[r2SCAN, from the optical spectrum] strontium gold germanide SrAu2Ge2 (space group I4/mmm): ω_p,intra = 5.79 eV
[r2SCAN, from the optical spectrum] S1 Se1 Y1 (space group P4/nmm): ω_p,intra = 5.91 eV
[r2SCAN, from the optical spectrum] SrCaTl4In2 intermetallic (space group I4/mmm): ω_p,intra = 7.10 eV
[r2SCAN, from the optical spectrum] magnesium platinum silicide MgPtSi (space group Pnma): ω_p,intra = 5.10 eV
[r2SCAN+rVV10, from the optical spectrum] SrHg6Te (space group Cmcm), wavelength: 633, thickness: 10: ω_p,intra = 3.25 eV
[r2SCAN+rVV10, from the optical spectrum] F2 O1 W1 (space group C2/m): ω_p,intra = 4.58 eV
[r2SCAN, from the optical spectrum] NaCa intermetallic (space group Pm-3m): ω_p,intra = 5.43 eV
[r2SCAN, from the optical spectrum] B2 YCd (space group Pm-3m): ω_p,intra = 4.35 eV